crystal  space group  functional  heat capacity per unit mass at constant volume and 298 K [J g⁻¹ K⁻¹]
Sr₆CoRu₂O₁₂  C2/m  r2SCAN+U  0.442